{"formula": "CsKPdH₄", "sg": "I4̄m2", "xc": "PET-MAD-S 1.6 (machine-learned potential)", "cell volume V [Å³]": 309.3, "number of formula units Z": 2}